Calculated properties

We ran PET-OMAD-S (machine-learned potential) on CdO (Pm-3n) and found that its unit cell volume is 238.8 Å³, its number of formula units Z is 6 and its volume per atom is 19.90 Å³.
When RbLa₃Se₄ (P6₃/mmc) is calculated with r²SCAN+rVV10, the unit cell volume is 492.0 Å³ and the number of formula units Z is 2.
When Ir₃Pt₂P₂ (P4/nmm) is calculated with r²SCAN+rVV10, the unit cell volume (Z = 4) is 405.7 Å³.
We ran r²SCAN+D4 on AlB2-type HoB₂ and found that its unit cell volume (3 atoms) is 35.31 Å³.
When K₂HgSnSe₄ (I-42m) is calculated with PET-MAD-S 1.6+D3(BJ) (machine-learned potential), the unit cell volume is 446.8 Å³ and the number of formula units Z is 2.
We ran GGA-PBE on MnFeCo₃Ni₃ (P-4m2) and found that its unit cell volume (8 atoms) is 89.29 Å³ and its volume per atom is 11.16 Å³.
When Cd₂Sn₅Te₈ (R-3m) is calculated with r²SCAN, the unit cell volume (hexagonal axes) is 1510 Å³ and the number of atoms in the cell is 45.
We ran GGA-PBEsol on Fe₅Co₄Ni (P4/mmm) and found that its unit cell volume is 109.8 Å³ and its number of formula units Z is 1.